Formula	Symmetry	System	Theory	Calculated band gap E_g [eV]
CoPd2	Cmcm	spins up-up-down-down	DFT (r2SCAN)	0.00